Computed values

hybrid DFT (HSE06) predicts that Sr3CaHf4O12 [Pm] has a calculated smallest valence-to-conduction band separation at the same k-point of 5.91 eV, a calculated E_g^SOC of 5.81 eV and a calculated minimum vertical band gap in the presence of SOC of 5.81 eV.

r2SCAN+rVV10 shifted to the HSE06 gap gives AgGaSnS4 [I-4] a calculated blueshift of the absorption onset from the bandgap of 0.03 eV, a direct absorption onset at α = 10 μm⁻¹ of 3.25 eV, an α_dir(589 nm) of 0.00 per μm and an ideal PCE at 0.5 μm absorber thickness (direct transitions only) of 10.0 %.